First-principles data

DFT (r2SCAN) predicts that monoclinic MgAu₂ (C2/m) has an energy above the hull (EAH) of 18 meV atom⁻¹, a cohesive energy of 3.31 eV atom⁻¹, a N(EF) of 0.29 per eV per atom, a band value of the electronic specific heat coefficient of 2.04 mJ/(mol K²), a ρ of 13.27 g/cc and an energy of formation including the spin-orbit interaction of -0.466 eV atom⁻¹.

DFT (r2SCAN) gives orthorhombic NaLiSe (Pnma) a heat capacity at 50 K and constant volume of 19.2 J/(mol K), a heat capacity at 100 K and constant volume of 42.6 J/(mol K), a heat capacity at 200 K and constant volume of 62.1 J/(mol K), a heat capacity at 298 K and constant volume of 68.4 J/(mol K), a heat capacity at 600 K and constant volume of 73.2 J/(mol K) and a heat capacity at 1000 K and constant volume of 74.1 J/(mol K).

PBEsol+DMFT gives ErZrCo2 (Fm-3m) (-1.5% biaxial strain in the (110) plane) a Sommerfeld coefficient γ of 14.500 mJ/(mol K²).

DFT (r2SCAN) gives Dy4B6O15 (C2/c) a heat capacity at 50 K and constant volume of 50 J/(mol K), a heat capacity at 100 K and constant volume of 130 J/(mol K), a heat capacity at 200 K and constant volume of 262 J/(mol K), a heat capacity at 298 K and constant volume of 365 J/(mol K), a heat capacity at 600 K and constant volume of 522 J/(mol K) and a heat capacity at 1000 K and constant volume of 582 J/(mol K).

DFT (r2SCAN) predicts that orthorhombic NbV₄W₃ (Pmmm) has an energy above the hull (EAH) of 51 meV atom⁻¹, a cohesive energy of 6.17 eV atom⁻¹, a N(EF) of 1.09 per eV per atom, a band value of the electronic specific heat coefficient of 20.48 mJ/(mol K²), a ρ of 11.97 g/cc and an energy of formation including the spin-orbit interaction of -0.033 eV atom⁻¹.

DFT (r2SCAN) gives BaCoP (Cmce) an energy above the hull (EAH) of 34 meV atom⁻¹, a cohesive energy of 4.23 eV atom⁻¹, a N(EF) of 0.34 per eV per atom, a band value of the electronic specific heat coefficient of 2.40 mJ/(mol K²) and a ρ of 5.59 g/cc.

DFT (r2SCAN) gives AgGa11Sn (C2/m) an energy above the hull (EAH) of 175 meV atom⁻¹, a cohesive energy of 2.70 eV atom⁻¹, a N(EF) of 0.36 per eV per atom, a band value of the electronic specific heat coefficient of 11.0 mJ/(mol K²), a ρ of 6.53 g/cc and an energy of formation including the spin-orbit interaction of 0.174 eV atom⁻¹.

DFT (r2SCAN) predicts that tetragonal Ba₂Ag₄InGa₃ (P4̄m2) has an energy above the hull (EAH) of 56 meV atom⁻¹, a cohesive energy of 2.96 eV atom⁻¹, a N(EF) of 0.61 per eV per atom, a band value of the electronic specific heat coefficient of 14.4 mJ/(mol K²) and a ρ of 7.04 g/cc.

DFT (r2SCAN) predicts that orthorhombic ordered La₂In₀.₇₅Ga₀.₂₅ (Cmc2₁) has an energy above the hull (EAH) of 7 meV atom⁻¹, a cohesive energy of 3.95 eV atom⁻¹, a N(EF) of 0.98 per eV per atom, a band value of the electronic specific heat coefficient of 6.96 mJ/(mol K²) and a ρ of 6.55 g/cc.

DFT (r2SCAN) predicts that rhombohedral ordered Zr₀.₅Ti₀.₅C (R3̄m) has an energy above the hull (EAH) of 64 meV atom⁻¹, a cohesive energy of 7.33 eV atom⁻¹, a N(EF) of 0.13 per eV per atom, a band value of the electronic specific heat coefficient of 0.62 mJ/(mol K²) and a ρ of 5.83 g/cc.

DFT (r2SCAN) predicts that orthorhombic SrAg₅Ge₂ (Immm) has an energy above the hull (EAH) of 94 meV atom⁻¹, a cohesive energy of 3.12 eV atom⁻¹, a N(EF) of 0.31 per eV per atom, a band value of the electronic specific heat coefficient of 5.84 mJ/(mol K²) and a ρ of 7.78 g/cc.

DFT (r2SCAN) gives orthorhombic La₂CuAu (Pmn2₁) an energy above the hull (EAH) of 12 meV atom⁻¹, a cohesive energy of 4.32 eV atom⁻¹, a N(EF) of 0.53 per eV per atom, a band value of the electronic specific heat coefficient of 4.96 mJ/(mol K²), a ρ of 8.46 g/cc and an energy of formation including the spin-orbit interaction of -0.541 eV atom⁻¹.

DFT (r2SCAN) predicts that monoclinic Ca₂NiC₂ (C2/c) has an energy above the hull (EAH) of 58 meV atom⁻¹, a cohesive energy of 4.99 eV atom⁻¹, a N(EF) of 0.48 per eV per atom, a band value of the electronic specific heat coefficient of 5.60 mJ/(mol K²) and a ρ of 3.17 g/cc.

DFT (r2SCAN) gives Ni2In3 (P-3m1) a Cp(300 K) of 124.0 J/(mol K), a specific heat c at room temperature of 0.269 J g⁻¹ K⁻¹ and an electronic heat capacity of 1.0 J/(mol K).

DFT (r2SCAN) gives Rh3In2Se2 (R-3m) an energy above the hull (EAH) of 7 meV atom⁻¹, a cohesive energy of 4.26 eV atom⁻¹, a N(EF) of 0.48 per eV per atom, a band value of the electronic specific heat coefficient of 7.91 mJ/(mol K²) and a ρ of 8.80 g/cc.

r2SCAN, harmonic gives monoclinic Ag₈In₈OTe₇Se₈ (C2) a r2SCAN first phonon gap ω_top/ω_bottom (no gap = 1) of 1.14, a r2SCAN ZPE of 21.7 meV atom⁻¹ and a r2SCAN vibrational entropy at 298 K of 1459 J/(mol K).